{"compound": "hexagonal K3Ni(CN)3", "space_group": "P63/m, No. 176", "method": "r2SCAN meta-GGA", "magnetic moment [μB per formula unit]": 0.00}
{"compound": "tetragonal Zr5Au3", "space_group": "P4/mmm, No. 123", "method": "r2SCAN meta-GGA", "magnetic moment per formula unit [μB]": 0.00}